Simulation summary

HSE06 with spin–orbit coupling predicts that n-type carriers in In2GeS (space group I-42d) has a thermoelectric power at 300 K and a carrier density of 1e+18 cm⁻³ of -146 μV K⁻¹ and a thermoelectric power at 300 K and a carrier density of 1e+19 cm⁻³ of -46 μV K⁻¹.
HSE06 with spin–orbit coupling gives n-type carriers in scandium tungsten nitride (ScWN3) (space group P2_1/m) a thermoelectric power at 300 K and a carrier density of 1e+18 cm⁻³ of -460 μV K⁻¹, a thermoelectric power at 300 K and a carrier density of 1e+19 cm⁻³ of -266 μV K⁻¹, a thermoelectric power at 300 K and a carrier density of 1e+20 cm⁻³ of -103 μV K⁻¹ and a thermoelectric power at 300 K and a carrier density of 1e+21 cm⁻³ of -52 μV K⁻¹.
HSE06 with spin–orbit coupling predicts that electrons in monoclinic As2Se3 (space group P21/c) has a thermoelectric power at 300 K and a carrier density of 1e+18 cm⁻³ of -618 μV K⁻¹, a thermoelectric power at 300 K and a carrier density of 1e+19 cm⁻³ of -420 μV K⁻¹, a thermoelectric power at 300 K and a carrier density of 1e+20 cm⁻³ of -227 μV K⁻¹ and a thermoelectric power at 300 K and a carrier density of 1e+21 cm⁻³ of -59 μV K⁻¹.
HSE06 with spin–orbit coupling gives n-type carriers in β-ZrSi a thermoelectric power at 300 K and a carrier density of 1e+18 cm⁻³ of -11 μV K⁻¹, a thermoelectric power at 300 K and a carrier density of 1e+19 cm⁻³ of -11 μV K⁻¹, a thermoelectric power at 300 K and a carrier density of 1e+20 cm⁻³ of -11 μV K⁻¹ and a thermoelectric power at 300 K and a carrier density of 1e+21 cm⁻³ of -9 μV K⁻¹.
r²SCAN with spin–orbit coupling gives hole transport in Hg3SiS2F6 (space group P-3m1) a thermoelectric power at 300 K and a carrier density of 1e+18 cm⁻³ of 743 μV K⁻¹, a thermoelectric power at 300 K and a carrier density of 1e+19 cm⁻³ of 544 μV K⁻¹, a thermoelectric power at 300 K and a carrier density of 1e+20 cm⁻³ of 347 μV K⁻¹ and a thermoelectric power at 300 K and a carrier density of 1e+21 cm⁻³ of 155 μV K⁻¹.
HSE06 with spin–orbit coupling predicts that hole transport in ordered Ba0.5Sr0.25Ca0.25Te (space group P2/m) has a thermoelectric power at 300 K and a carrier density of 1e+18 cm⁻³ of 450 μV K⁻¹, a thermoelectric power at 300 K and a carrier density of 1e+19 cm⁻³ of 261 μV K⁻¹, a thermoelectric power at 300 K and a carrier density of 1e+20 cm⁻³ of 103 μV K⁻¹ and a thermoelectric power at 300 K and a carrier density of 1e+21 cm⁻³ of 29 μV K⁻¹.
r²SCAN with spin–orbit coupling predicts that n-type carriers in 6H-ZnSe has a thermoelectric power at 300 K and a carrier density of 1e+18 cm⁻³ of -233 μV K⁻¹ and a thermoelectric power at 300 K and a carrier density of 1e+19 cm⁻³ of -79 μV K⁻¹.
r²SCAN with spin–orbit coupling predicts that n-type carriers in δ-Al(OH)3 has a thermoelectric power at 300 K and a carrier density of 1e+18 cm⁻³ of -385 μV K⁻¹, a thermoelectric power at 300 K and a carrier density of 1e+19 cm⁻³ of -196 μV K⁻¹ and a thermoelectric power at 300 K and a carrier density of 1e+20 cm⁻³ of -60 μV K⁻¹.